- ScZrTi [P$\bar{6}$m2]: r2SCAN+rVV10 cell volume (Z = 1) 62.94 Å³
- BaWAs$_{3}$ [C2/m]: PBEsol volume of the unit cell 557.8 Å³, number of formula units Z 4